| Formula | Symmetry | Method | Result |
|---|---|---|---|
| Lu2PBi | P4/nmm, no. 129 | r2SCAN+SOC | unit cell volume (Z = 2) 227.8 Å³ |
| Co2ZrScSi2 | P-62m, no. 189 | DFT (r2SCAN) | unit cell volume (Z = 3) 269.6 Å³; volume per atom 14.98 Å³ |
| AlGaMgO4 | Imma, no. 74 | DFT (r2SCAN) | conventional cell volume 545.4 Å³; number of formula units Z 8; volume per atom 9.740 Å³ |
| MgV2O6 | C2/m | PBE0 | volume of the conventional unit cell 238.0 Å³; number of atoms in the cell 18 |
| InLaCa2Se4 | P2/m, no. 10 | DFT (r2SCAN) | volume of the unit cell 229.1 Å³; number of atoms in the cell 8; volume per atom 28.64 Å³ |
| Dy2O2S (dysprosium oxysulfide) | P-3m1, no. 164 | r2SCANh | unit-cell volume 81.40 Å³; number of atoms in the cell 5; volume per atom 16.28 Å³ |
| cubic sodium sulfide | - | MACE-MPA-0 (machine-learned potential) | volume of the conventional unit cell (12 atoms) 284.9 Å³ |
| Pb2Ge3C | Cm, no. 8 | DFT-PBEsol | unit cell volume 284.5 Å³; number of formula units Z 2; volume per atom 23.71 Å³ |